DFT results

DFT (PBEsol) predicts that Cr$_{2}$InB [P6$_{3}$/mmc] has a K$_{0}$ of 164 GPa.